[PET-OMat-S (machine-learned potential)] ScNiCoIn (F-43m): cell volume (16 atoms) = 245.2 Å³, volume per atom = 15.33 Å³
[LDA] SnSi3Ge4 (Amm2, #38): cell volume = 363.5 Å³, number of formula units Z = 2
[r²SCAN] Nb-In-Sn compound Nb2InSn (Cm, #8): cell volume = 3268 Å³, number of atoms in the cell = 152
[r²SCAN] BaCu2TiS3Se (P1): cell volume (Z = 1) = 187.9 Å³